Simulation summary

We ran hybrid DFT (HSE06) on Cu₄Dy₄Rb₂S₉ [No. 12] (remark: 4f levels left out) and found that its calculated VBM–CBM gap is 1.83 eV.
We ran hybrid DFT (HSE06) on Ag₂CaCl₆Sn [No. 146] and found that its calculated VBM–CBM gap is 4.39 eV.
We ran r²SCAN+rVV10 on ClCs₂Te [No. 63] and found that its calculated VBM–CBM gap is 0.00 eV.
We ran DFT (r2SCAN) on CuAl2-type Ta2Ni [I4/mcm] (on the lattice of Ta2Si) and found that its calculated VBM–CBM gap is 0.00 eV. Experiment gives unstrained Ta2Ni (C16, I4/mcm) a band gap of 0 eV (a metal, no gap).
When CsGa₂HgI₈ [No. 147] is calculated with hybrid DFT (HSE06), the calculated VBM–CBM gap is 0.53 eV.
When Se₄TeZn₅ [No. 119] is calculated with hybrid DFT (HSE06), the calculated VBM–CBM gap is 1.99 eV.
When RbSc(CO3)2 [C2/c] is calculated with hybrid DFT (HSE06), the calculated VBM–CBM gap is 5.71 eV.
We ran N12-SX on Co₂GeRhY₂ [No. 12] and found that its calculated VBM–CBM gap is 0.00 eV.